Computed values

With r²SCAN with HSE06 band edges, we obtain for an O self-interstitial (O_i) in scheelite-type MoCaO4 (under the most favorable growth conditions for the defect) (remark: further charges may be stable) a formation energy (E_F = E_g/2) of 2.79 eV.
Calculations on triclinic C16H20N2O8 in P-1 with r²SCAN+rVV10 yield a m_e* of 3.30 m0.
Calculations on the (110) surface plane of tetragonal Sn2SbO6 in P42/mnm with r2SCAN meta-GGA yield a specific surface energy of 0.61 J m⁻².
With r2SCAN meta-GGA, we obtain for Sc2MnPd in P4/mmm a B_0 of 84 GPa.